First-principles data

With r²SCAN, we obtain for cubic AgMn₂S₄ (Fd3̄m) a μ_0M_s of 0.61 T and a spin polarisation at the Fermi level of 100 %. Calculations on tetragonal EuAl₂Te₄ (P4/nbm) with r2SCAN+rVV10 yield a μ_0M_s of 0.36 T. With r²SCAN, we obtain for cubic TaCrMnGa (F4̄3m) a μ_0M_s of 0.64 T and a spin polarisation at the Fermi level of -62 %. Calculations on Ba2MnScSe5 (Cmc21) with r2SCAN+rVV10 yield a μ_0M_s of 0.19 T and a spin polarisation at the Fermi level of 100 %. With r2SCAN+rVV10, we obtain for tetragonal La₄SnP₂ (I4̄2d) a μ_0M_s of 0.015 T and a spin polarisation at the Fermi level of -3 %. Calculations on monoclinic VPd₈Cu₂ (C2/m) with r²SCAN yield a μ_0M_s of 0.072 T and a spin polarisation at the Fermi level of 50 %. With r²SCAN, we obtain for orthorhombic Mn₈Si (Fmm2) a μ_0M_s of 0.51 T and a spin polarisation at the Fermi level of -1 %. Calculations on monoclinic Ca₃YTi₄O₁₂ (Pm) with r2SCAN+U yield a μ_0M_s of 0.052 T and a spin polarisation at the Fermi level of 100 %. Calculations on monoclinic RbCdBe₂F₈ (C2/m) with r²SCAN yield a μ_0M_s of 0.075 T. With r²SCAN, we obtain for orthorhombic Eu₃Mg₅Si₅ (Pnma) a μ_0M_s of 0.86 T and a spin polarisation at the Fermi level of 40 %. With r2SCAN+U, we obtain for tetragonal Li₂CaUF₈ (I4̄) a μ_0M_s of 0.16 T. With r²SCAN, we obtain for orthorhombic Ti₃NbMn₄ (Pmmm) a μ_0M_s of 0.26 T and a spin polarisation at the Fermi level of -69 %. With r²SCAN, we obtain for trigonal BaBiPtO₆ (P312) a μ_0M_s of 0.079 T and a spin polarisation at the Fermi level of -100 %. Calculations on cubic CrPt₇ (Fm3̄m) with r²SCAN yield a μ_0M_s of 0.41 T and a spin polarisation at the Fermi level of 25 %. Calculations on tetragonal Ni₄PdPt₄ (I4/mmm) with r²SCAN yield a μ_0M_s of 0.52 T and a spin polarisation at the Fermi level of -76 %. Calculations on In10IrS10 (Pbam) with r2SCAN+rVV10 yield a μ_0M_s of 0.022 T and a spin polarisation at the Fermi level of 40 %. With r²SCAN, we obtain for tetragonal Ti₂CoNi₉ (P4/mmm) a μ_0M_s of 0.38 T and a spin polarisation at the Fermi level of -81 %. With r²SCAN, we obtain for Cs3AgF7 (P4/mbm) a μ_0M_s of 0.052 T and a spin polarisation at the Fermi level of 85 %. With r2SCAN+U, we obtain for triclinic Cu₂NiTaO₆ (P1) a μ_0M_s of 0.11 T. With r²SCAN, we obtain for hexagonal FePt₅ (P6̄2m) a μ_0M_s of 0.70 T and a spin polarisation at the Fermi level of -39 %. With r2SCAN+U, we obtain for monoclinic Na₂Fe₃F₈ (C2/m) a μ_0M_s of 0.79 T. Calculations on orthorhombic MgCo₆Zn₆ (Immm) with r²SCAN yield a μ_0M_s of 0.60 T and a spin polarisation at the Fermi level of -26 %. Calculations on Y6C3Te2 (C2/m) with r²SCAN yield a μ_0M_s of 0.056 T and a spin polarisation at the Fermi level of -14 %. Calculations on K2CaCu6O2(AsO4)4 (C2) with r2SCAN+U yield a μ_0M_s of 0.055 T. With r²SCAN, we obtain for tetragonal MnNiPd₆ (P4/mmm) a μ_0M_s of 0.73 T. With r2SCAN+U, we obtain for post-perovskite Fe₂O₃ (Cmcm) a μ_0M_s of 0.00 T and a FM stabilisation energy against the most favourable competing order of -174 meV per magnetic atom. In experiments on Fe2O3 (γ), the saturation magnetisation is 0.478 T (298 K). With r²SCAN, we obtain for tetragonal MoCrPt₆ (P4/mmm) a μ_0M_s of 0.45 T and a spin polarisation at the Fermi level of 49 %. With r²SCAN, we obtain for V3P2 (P4/m) a μ_0M_s of 0.17 T and a spin polarisation at the Fermi level of 38 %. Calculations on rhombohedral Ag₃MnCr₈S₁₆ (R3m) with r²SCAN yield a μ_0M_s of 0.58 T and a spin polarisation at the Fermi level of 91 %. Calculations on C40 VSi₂ with r²SCAN yield a μ_0M_s of 0.060 T and a spin polarisation at the Fermi level of 16 %. With r²SCAN, we obtain for tetragonal Fe₂PdPt (P4/mmm) a μ_0M_s of 1.50 T and a spin polarisation at the Fermi level of -63 %. Calculations on orthorhombic Zr₂V₃Co (Amm2) with r²SCAN yield a μ_0M_s of 0.030 T and a spin polarisation at the Fermi level of 7 %.